Computed values

Crystal & Space group & System & Theory & Remark & Result \\
\hline
trigonal NaLi$_2$CeSb$_2$ & P$\bar{3}$m1, trigonal & - & DFT-r2SCAN & - & formation energy -0.97 eV per atom \\
monoclinic zirconium oxide & - & vacancy-magnesium pair ($\mathrm{V_{O}}$–$\mathrm{Mg_{Zr}}$) & DFT-HSE06 & - & binding energy (positive if they attract) (Mg_Zr(-2) + v_O(+2) → Mg_Zr–v_O(0)) 1.54 eV; binding energy (positive if they attract) (Mg_Zr(-2) + v_O(+1) → Mg_Zr–v_O(-1)) 0.87 eV; binding energy (positive if they attract) (Mg_Zr(-2) + v_O(0) → Mg_Zr–v_O(-2)) 0.03 eV \\
In3AlAs2Bi2 & P3m1 & - & mBEEF & - & volume 31.6 Å³ per atom \\
monoclinic Na$_2$MgSi$_5$O$_{12}$ & P2/c, monoclinic & holes in the valence band & HSE06 + spin-orbit coupling & The holes are so heavy that they may hop rather than move in bands, which the calculation assumes & Seebeck coefficient at 300 K (doping 1e+18 per cm³) 750 μV/K; Seebeck coefficient at 300 K (doping 1e+19 per cm³) 551 μV/K; Seebeck coefficient at 300 K (doping 1e+20 per cm³) 354 μV/K; Seebeck coefficient at 300 K (doping 1e+21 per cm³) 165 μV/K \\
cubic PdAgZn$_4$ & F$\bar{4}$3m, cubic & - & DFT-r2SCAN & - & wavelength (dip in reflectance) 610 nm; reflectance (dip in reflectance) 54 % \\
monoclinic RbPuSnSe$_3$ & P2$_1$/m, monoclinic & - & r2SCAN+rVV10 & - & magnetic moment 0.83 μB per atom \\
Sr2ZrVO6 & P21/c & - & r2SCAN+U shifted to the HSE06 gap & - & refractive index at 589 nm (at 5° from a) 2.27; refractive index at 589 nm (along b) 2.29; refractive index at 589 nm (nearly perpendicular to the ab plane) 2.33 \\
orthorhombic ScZr$_2$Bi & Cmcm, orthorhombic & (010)-oriented surface, 10.4 Å film & DFT-HSE06 & doubtful: it includes the strain energy of another functional's geometry & surface energy 0.77 J/m² \\
DyGaO3 & Pnma & - & DFT-HSE06 & 4f levels left out & computed band gap 5.80 eV \\
RuAl(110) (Pm$\bar{3}$m)/Y$_3$GaO$_6$(110) (Cmc2$_1$) & - & - & r2SCAN+rVV10 & this method failed a lab check: work of separation & work of separation 1.32 J/m² \\
rhombohedral LaCoNi$_2$ & R3m, rhombohedral & - & DFT-r2SCAN & - & site moments (La) -0.10 μB; site moments (Co) 1.72 μB \\
tetragonal NdScGe & I4/mmm, tetragonal & - & DFT-r2SCAN & - & elastic constant (C11) 124 GPa; elastic constant (C12) 45.5 GPa; elastic constant (C13) 37.6 GPa; elastic constant (C33) 152 GPa; elastic constant (C44) 42.3 GPa; elastic constant (C66) 68.5 GPa \\
apatite-type SVAP & - & hydrogen interstitial ($\mathrm{H_{i}}$), in the growth that favours it most & r2SCAN with HSE06 band edges & further charges may be stable & formation energy with Fermi level in mid gap 0.67 eV \\
Cs4Ru2OCl10 & Pbca & - & r2SCAN+rVV10 & - & mean Bader basin volume (Cs) 35.9 Å³; mean Bader basin volume (Ru) 12.3 Å³; mean Bader basin volume (O) 12.1 Å³; mean Bader basin volume (Cl) 29.5 Å³ \\
scheelite-type rubidium perrhenate & - & - & G₀W₀@r2SCAN (with r2SCAN's spin-orbit coupling added) & - & computed least direct gap by G0W0 with spin-orbit coupling 7.41 eV; computed excess of the least direct gap over the band gap by G0W0 with spin-orbit coupling 0.00 eV \\
cubic Cs$_2$MnVBr$_6$ & Fm$\bar{3}$m, cubic & - & r2SCAN+U+rVV10 & - & magnetic moment 0.80 μB per atom \\